Simulation summary

Ba₂AuGa₄Ge₃ (space group P4̄m2, no. 115) by r²SCAN -> Ba 5p orbital occupancy per atom 5.9, centroid of the occupied Ba 5p PDOS (E_F = 0) -13.92 eV, Au 5d orbital occupancy per atom 9.6, centroid of the occupied Au 5d PDOS (E_F = 0) -4.82 eV, Ga 4s orbital occupancy per atom 1.3, centroid of the occupied Ga 4s PDOS (E_F = 0) -6.33 eV
Na₂YSbSe₄ (space group P2/m, no. 10) by r2SCAN+rVV10 -> average electron effective mass 0.30 mₑ
Ca2IrO4 (space group Pbca) by HSE -> calculated minimum direct band gap 1.45 eV
Ca₂Cu (space group Pnma, no. 62) by r²SCAN -> interband contribution to ε_2 at 0.5 eV 76, interband contribution to ε_2 at 0.75 eV 43, interband contribution to ε_2 at 1 eV 34, interband contribution to ε_2 at 1.25 eV 26, interband contribution to ε_2 at 1.5 eV 18, interband contribution to ε_2 at 2 eV 7.5